Simulation summary

With DFT (PBE), we obtain for Co$_3$InN [Pm$\bar{3}$m] a cell volume of 57.00 Å³ and a number of atoms in the cell of 5.

With DFT (PBE), we obtain for ScGa$_2$AlN$_4$ [Pm] a cell volume of 97.25 Å³ and a number of formula units Z of 1.